Calculated properties

NiFe2AsTe2 (Pm) / r2SCAN meta-GGA / volume of the unit cell (Z = 4): 531.6 Å³
Pb6ZnSnSe3Te5 (Amm2, no. 38) / DFT (PBEsol) / unit cell volume: 959.4 Å³ / number of formula units Z: 2
Zn4SnGeSi2N8 (P1, no. 1) / vdW-DF-cx / unit cell volume (16 atoms): 183.5 Å³
Sr2YLaIr (P4/mmm, no. 123) / revTPSS / volume of the unit cell: 191.1 Å³ / number of atoms in the cell: 5
NaAlSe2 (C2/c, no. 15) / r2SCAN meta-GGA / volume of the conventional unit cell (16 atoms): 402.3 Å³
SrCu2SiAs (I4mm, no. 107) / r2SCAN meta-GGA / unit cell volume: 178.7 Å³ / number of atoms in the cell: 10
Ag2Se (P212121, no. 19) / DFT (PBEsol) / cell volume V (Z = 4): 228.6 Å³
ZrRhGe (P-62m, no. 189) / r2SCAN meta-GGA / cell volume (Z = 3): 152.5 Å³
AgFeF3 (Cmcm, no. 63) / r2SCAN+U / cell volume V (Z = 4): 254.8 Å³
Sr6Ni5O15 (P321) / r2SCAN+U / unit cell volume (Z = 3): 963.3 Å³
TiWSi2O8 (Imm2, no. 44) / r2SCAN meta-GGA / unit cell volume: 224.2 Å³ / number of atoms in the cell: 24
MgHfPd2 (P4/mmm, no. 123) / r2SCAN meta-GGA / unit cell volume: 69.50 Å³ / number of atoms in the cell: 4
Pd2Au2Zn (I4/mmm, no. 139) / r2SCAN+SOC / volume of the unit cell (10 atoms): 154.7 Å³
LiBTeO5 (Cc, no. 9) / r2SCAN meta-GGA / unit-cell volume: 310.4 Å³ / number of formula units Z: 4 / volume per atom: 9.700 Å³
RuCu3Al4 (P4/mmm, no. 123) / optB86b-vdW / volume of the conventional unit cell (Z = 1): 106.0 Å³
TiN / DFT (PBEsol) / unit-cell volume (8 atoms): 74.64 Å³
Co2Sb2O5 (Pbam) / r2SCAN+U+rVV10 / volume of the unit cell (18 atoms): 247.1 Å³
C24H24MnN6O4 (P-1, no. 2) / r2SCAN+rVV10 / unit cell volume: 521.0 Å³ / number of atoms in the cell: 59
α-Na2MoO4 / optB88-vdW / unit cell volume (56 atoms): 756.0 Å³
C18H10Te4 (P-1, no. 2) / HSE06+D3(BJ) (remark: doubtful: the cell isn't fully relaxed) / cell volume (Z = 1): 403.5 Å³
CsCl-type LiAg / DFT (PBEsol) / unit-cell volume: 30.27 Å³ / number of atoms in the cell: 2
Ag2B (Fm-3m) / DFT (PBEsol) / volume of the unit cell: 169.6 Å³ / number of formula units Z: 4
Ta4ReWMnCr (Pmm2) / HSE06 hybrid DFT / cell volume V: 371.1 Å³ / number of formula units Z: 3
AlI3 (P21/c, no. 14) / rev-vdW-DF2 / unit cell volume: 651.8 Å³ / number of formula units Z: 4
LiNa2SbI6 (P4/m) / PET-MAD-S 1.6 (machine-learned potential) / unit cell volume (10 atoms): 385.6 Å³
AgRuF8 (P2/m, no. 10) / DFT (PBE) / unit cell volume (10 atoms): 163.4 Å³
CrN (P63/mmc, no. 194) / SevenNet-l3i5 (machine-learned potential) / unit cell volume: 31.89 Å³ / number of formula units Z: 2
Hf4Nb4AlIn (Cmmm) / HSE06 hybrid DFT / unit cell volume (20 atoms): 395.4 Å³
Mo2O3 (P6322) / r2SCAN+U / cell volume (10 atoms): 117.5 Å³ / volume per atom: 11.75 Å³
rock-salt SnSe / r2SCANh (remark: doubtful: the cell's symmetry or starting geometry may have kept it from a lower structure) / unit cell volume: 216.2 Å³ / number of formula units Z: 4 / volume per atom: 27.02 Å³
In3Ga4P7 (R3m, no. 160) / GFN1-xTB (tight binding) / volume of the unit cell (hexagonal axes, Z = 3): 1000 Å³
C6H8O4 (P1, no. 1) / r2SCAN+rVV10 / volume of the conventional unit cell: 153.7 Å³ / number of formula units Z: 1